{"compound": "ZrO2", "space_group": "P42/nmc", "system": "interstitial Ta", "method": "r²SCAN with HSE06 band edges", "remark": "further charges may be stable", "luminescence band width at room temperature for capture of a hole by the defect with charge +3 [eV]": 0.52}
{"compound": "β′-MoO3", "space_group": "#14", "system": "neutral O vacancy defect, 4e site (0.02, 0.24, 0.73), under O-rich conditions", "method": "r2SCAN", "unrelaxed defect formation energy [eV]": 5.24, "Δμ_tot [μB]": 0.0}